Simulation summary

RhTlRb2Cl6 (Fm-3m); r2SCAN+rVV10; average volume per atom 29 Å³/atom
BiMg2O6P (Pnma), N substituting for O (N_O), 4c site (0.26, 0.25, 0.31), most favorable growth conditions for this defect; r2SCAN with HSE06 band edges; energy of formation for net charge +1 with the electron chemical potential at the VBM 2.63 eV; energy of formation for net charge 0 with the electron chemical potential at the VBM 3.66 eV; energy of formation for net charge -1 with the electron chemical potential at the VBM 5.97 eV
GaAg2YS4 (P1), F substituting for S (F_S), on the 1a site, fractional coordinates 0.88, 0.36, 0.27; r2SCAN with HSE06 band edges; trap level E_t − E_v (+/−) 1.29 eV; trap depth E_c − E_t (+/−) 0.47 eV
Fe9V7Sb8 (F-43m); r²SCAN; bulk modulus 81 GPa
Zn12Ag5Y2 (R-3m); r²SCAN; principal EFG component V_zz at the Y site 0.56 ×10²¹ V/m²; EFG asymmetry parameter η at the Y site 0.00
W2NbTaSi4C8 (Cm); PET-OMAD-S (machine-learned potential); average volume per atom 12 Å³/atom
La4Ni2Sn5 (C2/m); r²SCAN; real part ε_1 of the complex permittivity for 633 nm light 2.2; imaginary relative permittivity (2nk) at 633 nm 18
PdMnBaAs2 (I-4m2); r²SCAN; ΔE_f -0.9 eV atom⁻¹